{"formula": "ScHf4Rh5", "sg": "P4/mmm", "xc": "r2SCAN meta-GGA", "real part of the relative permittivity at 633 nm": -3.9, "imaginary part of the dielectric function at 633 nm": 7.2}
{"formula": "tetragonal GdRuSi", "sg": "P4/nmm", "xc": "r2SCAN meta-GGA", "real part of the relative permittivity at 633 nm": 4.8, "imaginary part of the dielectric function at 633 nm": 15}
{"formula": "La2Ni4AgSb3", "sg": "P-4m2", "xc": "r2SCAN meta-GGA", "real part of the relative permittivity at 633 nm": 1.6, "imaginary part of the dielectric function at 633 nm": 15}
{"formula": "Sc2Fe3Ru", "sg": "P63/mmc", "xc": "r2SCAN meta-GGA", "real part of the relative permittivity at 633 nm": -3.0, "imaginary part of the dielectric function at 633 nm": 21}
{"formula": "tetragonal Mg3Cu4", "sg": "I4/mmm", "xc": "r2SCAN meta-GGA", "real part of the relative permittivity at 633 nm": -10, "imaginary part of the dielectric function at 633 nm": 17}
{"formula": "triclinic Rh2IrZn9", "sg": "P-1", "xc": "r2SCAN meta-GGA", "real part of the relative permittivity at 633 nm": -2.4, "imaginary part of the dielectric function at 633 nm": 18}
{"formula": "monoclinic Sc3Zn4Sn2", "sg": "C2/m", "xc": "r2SCAN meta-GGA", "real part of the relative permittivity at 633 nm": 4.4, "imaginary part of the dielectric function at 633 nm": 19}
{"formula": "orthorhombic RhPdAuSn", "sg": "Pmmm", "xc": "r2SCAN meta-GGA", "real part of the relative permittivity at 633 nm": -3.4, "imaginary part of the dielectric function at 633 nm": 21}
{"formula": "hexagonal Ca3Sn", "sg": "P6_3/m", "xc": "r2SCAN meta-GGA", "real part of the relative permittivity at 633 nm": 8.8, "imaginary part of the dielectric function at 633 nm": 18}
{"formula": "tetragonal SrAu2GaSn", "sg": "I-4m2", "xc": "r2SCAN meta-GGA", "real part of the relative permittivity at 633 nm": -14, "imaginary part of the dielectric function at 633 nm": 13}
{"formula": "tetragonal Sr2Pd4Sn3Bi", "sg": "P-4m2", "xc": "r2SCAN meta-GGA", "real part of the relative permittivity at 633 nm": -9.3, "imaginary part of the dielectric function at 633 nm": 8.8}
{"formula": "orthorhombic Ca2Ir2ZnAl", "sg": "Ibam", "xc": "r2SCAN meta-GGA", "real part of the relative permittivity at 633 nm": -4.9, "imaginary part of the dielectric function at 633 nm": 23}